Simulation summary

ZnHg3Se4 (space group R3m) was studied in HSE06, where its unit cell volume (hexagonal axes, 24 atoms) equals 667.9 Å³ and its volume per atom equals 27.83 Å³. MnTmB4 (space group Pbam) was studied in r2SCAN, where its conventional cell volume equals 225.4 Å³ and its number of formula units Z equals 4. Within r2SCAN, SnTa15GeC14 (space group P2_1/m) is found to have a cell volume V (62 atoms) of 742.8 Å³. Within r2SCAN, rhombohedral potassium hexafluoroarsenate is found to have a unit cell volume (hexagonal axes) of 326.6 Å³ and a number of formula units Z of 3. RhNb3 (space group P4/mmm) was studied in r2SCAN, where its unit cell volume (Z = 4) equals 270.6 Å³. CdHgZn3S3Te2 (space group Cm) was studied in r2SCAN+rVV10, where its conventional cell volume (20 atoms) equals 494.8 Å³ and its volume per atom equals 24.74 Å³. Within PET-MAD-S 1.6 (machine-learned potential), GaAlLu2N4 (space group C2/m) is found to have a volume of the conventional unit cell of 176.0 Å³, a number of formula units Z of 2 and a volume per atom of 11.00 Å³. SrRa2SeS2 (space group C2/c) was studied in r2SCAN, where its volume of the conventional unit cell equals 831.8 Å³, its number of formula units Z equals 4 and its volume per atom equals 34.66 Å³.